DFT results

* Cs1 O8 Pt4 in R-3m, #166: r²SCAN bare plasma frequency ωpl 0.48 eV, root mean square (RMS) electron velocity on the Fermi surface 0.55 ×10⁵ m/s, ρ0 × λ 134 ×10⁻¹⁶ Ω m², min. plasma freq. 0.21 eV, Drude plasma energy (maximum over directions) 0.57 eV, ρ × λ (best axis) 100 ×10⁻¹⁶ Ω m²
* Bi4 S1 Se1 Te4 in Cm, #8: PET-MAD-S 1.6+D3(BJ) (machine-learned potential) cell volume per atom 32.3 Å3/atom